monoclinic PtNb2Se2S4 in C2/m by r2SCAN+rVV10 => stiffness matrix element C44 22.9 GPa, stiffness matrix element C55 19.1 GPa, stiffness matrix element C66 12.3 GPa, stiffness matrix element C15 2.6 GPa, stiffness matrix element C25 4.3 GPa, stiffness matrix element C35 22.9 GPa
Y4BiSb2Se in P2/m by r2SCAN+rVV10 => stiffness matrix element C11 120 GPa, stiffness matrix element C12 34.3 GPa, stiffness matrix element C13 47.9 GPa, stiffness matrix element C22 121 GPa, stiffness matrix element C23 48.4 GPa, stiffness matrix element C33 107 GPa
tetragonal AlGa2CuY in I-4m2 by r2SCAN => stiffness matrix element C11 171 GPa, stiffness matrix element C12 51.8 GPa, stiffness matrix element C13 57.3 GPa, stiffness matrix element C33 195 GPa, stiffness matrix element C44 70.1 GPa, stiffness matrix element C66 58.2 GPa
monoclinic Hg2SO4 (dimercury sulfate) in P2/c by r2SCAN+rVV10 => stiffness matrix element C11 128 GPa, stiffness matrix element C12 37.9 GPa, stiffness matrix element C13 43.1 GPa, stiffness matrix element C22 49.1 GPa, stiffness matrix element C23 37.7 GPa, stiffness matrix element C33 61.3 GPa
ZrP2S6 in P42/m by r2SCAN => stiffness matrix element C16 -0.7 GPa
orthorhombic Al3Zn3Ta2 in Pmmm by r2SCAN => stiffness matrix element C44 95.3 GPa, stiffness matrix element C55 87.6 GPa, stiffness matrix element C66 107 GPa
triclinic C6H10NNaO9S in P-1 by r2SCAN+rVV10 => stiffness matrix element C44 8.1 GPa, stiffness matrix element C55 9.8 GPa, stiffness matrix element C66 13.7 GPa, stiffness matrix element C14 1.1 GPa, stiffness matrix element C15 -3.4 GPa, stiffness matrix element C16 -3.6 GPa
HfNi9Sn2 in P4/mmm by r2SCAN => stiffness matrix element C11 275 GPa, stiffness matrix element C12 148 GPa, stiffness matrix element C13 149 GPa, stiffness matrix element C33 271 GPa, stiffness matrix element C44 116 GPa, stiffness matrix element C66 112 GPa
tetragonal In2Pd3Ti in P4/mmm by r2SCAN => stiffness matrix element C11 179 GPa, stiffness matrix element C12 140 GPa, stiffness matrix element C13 113 GPa, stiffness matrix element C33 189 GPa, stiffness matrix element C44 56.4 GPa, stiffness matrix element C66 76.2 GPa
Ag2Au3Ga2 in C2/m by r2SCAN => stiffness matrix element C44 29.2 GPa, stiffness matrix element C55 32.1 GPa, stiffness matrix element C66 11.8 GPa, stiffness matrix element C15 1.3 GPa, stiffness matrix element C25 3.6 GPa, stiffness matrix element C35 6.2 GPa
MnFeF4 in P21/c by r2SCAN+U => stiffness matrix element C11 133 GPa, stiffness matrix element C12 89.6 GPa, stiffness matrix element C13 80.2 GPa, stiffness matrix element C22 116 GPa, stiffness matrix element C23 86.7 GPa, stiffness matrix element C33 150 GPa
cubic Mg23La6Si in Fm-3m by r2SCAN => stiffness matrix element C11 56.0 GPa, stiffness matrix element C12 31.4 GPa, stiffness matrix element C44 30.5 GPa
tetragonal BiPd7P2 in I4/mmm by r2SCAN => stiffness matrix element C11 207 GPa, stiffness matrix element C12 158 GPa, stiffness matrix element C13 106 GPa, stiffness matrix element C33 220 GPa, stiffness matrix element C44 38.4 GPa, stiffness matrix element C66 9.0 GPa
monoclinic CaMnS2O8 in C2/m by r2SCAN+U => stiffness matrix element C11 74.2 GPa, stiffness matrix element C12 32.3 GPa, stiffness matrix element C13 29.6 GPa, stiffness matrix element C22 152 GPa, stiffness matrix element C23 61.2 GPa, stiffness matrix element C33 93.4 GPa
monoclinic C10H6I2 in Cc by r2SCAN+rVV10 => stiffness matrix element C11 18.6 GPa, stiffness matrix element C12 6.0 GPa, stiffness matrix element C13 10.5 GPa, stiffness matrix element C22 16.8 GPa, stiffness matrix element C23 11.3 GPa, stiffness matrix element C33 12.5 GPa
monoclinic Bi2SrBaO6 in P21 by r2SCAN => stiffness matrix element C46 -3.7 GPa
triclinic CrSnB2O6 in P-1 by r2SCAN+U => stiffness matrix element C45 2.0 GPa, stiffness matrix element C46 -1.9 GPa, stiffness matrix element C56 -31.9 GPa
orthorhombic AlZn5Sr6 in Cmmm by r2SCAN => stiffness matrix element C44 22.9 GPa, stiffness matrix element C55 24.9 GPa, stiffness matrix element C66 13.0 GPa
TiRhIn5 in P4/mmm by r2SCAN => stiffness matrix element C11 144 GPa, stiffness matrix element C12 43.8 GPa, stiffness matrix element C13 69.6 GPa, stiffness matrix element C33 138 GPa, stiffness matrix element C44 34.1 GPa, stiffness matrix element C66 31.9 GPa
AgMg(SO4)2 in P-1 by r2SCAN => stiffness matrix element C11 86.8 GPa, stiffness matrix element C12 17.5 GPa, stiffness matrix element C13 34.5 GPa, stiffness matrix element C22 66.5 GPa, stiffness matrix element C23 27.3 GPa, stiffness matrix element C33 51.4 GPa
monoclinic VSrTlS4 in P21/m by r2SCAN+rVV10 => stiffness matrix element C46 -1.3 GPa
monoclinic Eu2SiS4 (europium(II) thiosilicate) in P21/m by r2SCAN => stiffness matrix element C11 76.1 GPa, stiffness matrix element C12 20.9 GPa, stiffness matrix element C13 31.5 GPa, stiffness matrix element C22 64.6 GPa, stiffness matrix element C23 19.2 GPa, stiffness matrix element C33 78.5 GPa
orthorhombic La3SbO7 in Cmcm by r2SCAN => stiffness matrix element C11 258 GPa, stiffness matrix element C12 96.3 GPa, stiffness matrix element C13 117 GPa, stiffness matrix element C22 177 GPa, stiffness matrix element C23 52.6 GPa, stiffness matrix element C33 238 GPa
tetragonal InY3O in P4/nmm by r2SCAN => stiffness matrix element C11 105 GPa, stiffness matrix element C12 96.1 GPa, stiffness matrix element C13 31.4 GPa, stiffness matrix element C33 146 GPa, stiffness matrix element C44 40.9 GPa, stiffness matrix element C66 75.1 GPa